Computed values

ClCsMn<sub>2</sub>O<sub>7</sub>V<sub>2</sub> (Pma2, no. 28) by r2SCAN+U -> upper bound on the polarization switching barrier 130 meV atom⁻¹, energy of the nonpolar reference structure relative to the polar phase 20.5 meV atom⁻¹
rubidium hexafluorogermanate (P6<sub>3</sub>mc, no. 186) by DFT-r2SCAN -> upper bound on the polarization switching barrier 597 meV atom⁻¹, upper bound on the polar well depth 46.7 meV atom⁻¹, upper bound on the ideal switching field 182 MV/cm, energy of the nonpolar reference structure relative to the polar phase 597 meV atom⁻¹
Ag<sub>3</sub>F<sub>3</sub>MoO<sub>3</sub> (R3, no. 146) by DFT-r2SCAN -> upper bound on the polarization switching barrier 317 meV atom⁻¹, upper bound on the ideal switching field 81.3 MV/cm, energy of the nonpolar reference structure relative to the polar phase 317 meV atom⁻¹
GaMoO<sub>4</sub> (I4<sub>1</sub>md, no. 109) by r2SCAN+U -> upper bound on the polarization switching barrier 264 meV atom⁻¹